Calculated properties

r2SCAN+U predicts that tetragonal TiGe2V2O10 (P42/mnm, tetragonal) has a density of 5.17 g/cm³ and an energy above competing phases of 10 meV/atom. DFT-r2SCAN predicts that MgCuAs (P4/nmm) has an energy above hull of 22 meV/atom, a cohesive energy of 3.25 eV/atom and a density of 5.50 g/cm³. r2SCAN+rVV10 gives tetragonal La4YBi5 (I4/m, tetragonal) an electrons per atom (filled shells, La 5d) of 1.9, an electrons per atom (filled shells, La 4f) of 0.2, a band centre from the Fermi level (filled shells, La 4f) of -1.20 eV, an electrons per atom (filled shells, Y 4d) of 1.8, an electrons per atom (filled shells, Bi 6s) of 1.6 and a band centre from the Fermi level (filled shells, Bi 6s) of -10.32 eV. DFT-r2SCAN predicts that an oxygen–silicon divacancy in tetragonal ZrSiO4 (I41/amd, tetragonal) (remark: v_O–v_Si can rearrange into a lower defect) has a transition level above valence band (-2/-3) of 4.84 eV. r2SCAN+rVV10 predicts that InAs(111)A (F-43m) on ZnGeO3(0001) (R-3) has a work of separation of 0.868 J/m², a shortest distance across of 2.40 Å and an interface dipole of 0.141 eV. DFT (LDA) gives monoclinic SrTiNb2O8 (C2/m, monoclinic) (remark: doubtful: it includes the strain energy of another functional's geometry) a formation energy of -3.1 eV per atom. r2SCAN+U predicts that triclinic WMoO6 (P-1, triclinic) has an electronic permittivity of 5.39, a lowest optical vibration at Γ of 65 cm⁻¹, a highest vibration at Γ, with the longitudinal shift of 1047 cm⁻¹, a lowest polar vibration of 133 cm⁻¹ and a static birefringence of 4.00. DFT (LDA) predicts that monoclinic CsRb2K2H5 (C2/m, monoclinic) has a formation energy of -0.2 eV per atom. DFT-r2SCAN predicts that monoclinic Cs2Rb3TlF6 (C2/m, monoclinic) has an energy above hull of 20 meV/atom, a cohesive energy of 3.60 eV/atom, a density of 4.89 g/cm³ and a formation energy with spin-orbit coupling of -2.669 eV/atom. DFT-r2SCAN gives tetragonal Ba2Mg4InSn3 (P-4m2, tetragonal) a shear modulus of 20.0 GPa, a Young's modulus of 51.7 GPa, a Poisson ratio of 0.29, a density of 4.79 g/cm³ and a bulk over shear modulus of 2.04. r2SCAN with HSE06 band edges predicts that nitrogen on the germanium site in orthorhombic BeGeN2 (Pna21, orthorhombic) (Δμ from equilibrium with the host's decomposition products) has a formation energy with Fermi level in mid gap of 7.51 eV. vdW-DF2 gives Sb substituting for Te (site 4 of 4) in Ge7S2SeTe4 (Cm) (1 in 12) (remark: doubtful: it includes the strain energy of another functional's geometry) a substitution energy of 1.6 eV. DFT-HSE06 predicts that tetragonal MnSnRuO6 (P42nm, tetragonal) has a sizes of the largest moments within atomic spheres (Mn) of 2.70 μB and a sizes of the largest moments within atomic spheres (Ru) of 1.19 μB. DFT-r2SCAN predicts that Ba3InAl2O8 (C2/m) has a quadrupole coupling size (Al) of 2.57 MHz and a highest NQR line (Al) of 0.767 MHz. DFT (LDA) predicts that cubic V6CuPd (Pm-3, cubic) has a density of states within about 0.2 eV of the Fermi level of 1.482 states/eV per atom. r2SCAN+rVV10 gives C11H11NO4S (P-1) a quadrupole coupling size (S) of 5.89 MHz and a highest NQR line (S) of 2.95 MHz.